DFT results

[r²SCAN+U] CoRh5V6O24 in #1: net moment = 2.10 μB/formula unit
[DFT-HSE06] LaSbSiO6 in #11: total magnetization = 0.00 μB per formula unit
[DFT-PBE] bismuth oxybromide in #62: magnetic moment = 0.00 μB/formula unit
[r²SCAN+rVV10] BaS3 in Aea2: net magnetic moment = 0.00 μB per formula unit
[PBE+U] NaCoVO4 in #63: magnetic moment = 0.00 μB/formula unit
[r²SCAN+U] Sr2MnCrO6 in #123: magnetic moment = 1.0 μB per formula unit
[r²SCAN+rVV10] CsCa4Hg2TlC16 in #164: magnetic moment per formula unit = 0.00 μB
[r²SCAN+U] BiFeO3 in C2/m: magnetic moment = 0.00 μB per formula unit
[DFT (LDA)] β-iron monoboride in #62: net moment = 1.10 μB/formula unit
[DFT-r2SCAN] HfNb2C2 in #15: net magnetic moment = 0.00 μB/formula unit
[HSE06+D3] vanadium diselenide in #205: total magnetization = 3.0 μB per formula unit
[r²SCAN+U] CuMg8Mn7O24 in #2 (remark: the magnetic order is undecided): magnetic moment per formula unit = 20.0 μB
[DFT-r2SCAN] lithium nickel oxide in #123 (remark: another spin order may be lower): total spin moment = 1.58 μB per formula unit
[DFT-r2SCAN] KCu3Te3 in R-3: magnetic moment per formula unit = 0.00 μB
[DFT (LDA)] D03 Fe3Ga: net magnetic moment = 6.36 μB/formula unit
[AM05] RuTiAl in #107 (remark: another spin order may be lower): net moment per formula unit = 0.59 μB
[MS-B86bl] TaRuPd4 in #216 (remark: another spin order may be lower): total spin moment = 1.11 μB per formula unit
[r²SCAN+rVV10] Ba4NI5 in #23: magnetic moment = 0.00 μB/formula unit
[DFT-r2SCAN] Cs3BiS4 in #62: magnetic moment per formula unit = 0.00 μB
[HSEsol] Be7Cd8SnGe16P32 in #82: total magnetization = 0.00 μB per formula unit
[r²SCAN0] Ba26TmO26N in #225 (remark: 4f moments left out): magnetic moment = 0.00 μB per formula unit
[DFT-r2SCAN] Ba4AlSi3 in Amm2: magnetic moment per formula unit = 0.00 μB
[DFT-r2SCAN] CeSeF in P4/nmm: net magnetisation per formula unit = 0.00 Bohr magnetons
[DFT-HSE06] HfTi2NbO8 in #44 (remark: another spin order may be lower): net moment = 1.00 μB/formula unit
[DFT-r2SCAN] Co5Ni6Rh in #65: total magnetic moment = 14.82 μB/formula unit
[r²SCAN+rVV10] Zn3Sb2As4 in #227: total spin moment = 0.00 μB per formula unit
[PBE+U] Li4Ti5Ni3O16 in #8: net moment = 4.00 μB/formula unit
[DFT-r2SCAN] Zr2RuAl3 in #194: net moment per formula unit = 0.51 μB
[DFT-r2SCAN] Fe2Co2Ni in #160 (remark: another spin order may be lower): total magnetic moment = 9.91 μB per formula unit
[r²SCAN+rVV10] Rb2MgIn7 in P-4m2: magnetic moment = 0.00 μB per formula unit
[DFT-r2SCAN] KFeRuF6 in Imma (remark: another spin order may be lower): magnetic moment = 5.00 μB/formula unit
[PBE+U] Ba3MgCrO6 in #15 (remark: another spin order may be lower): net moment = 2.00 μB/formula unit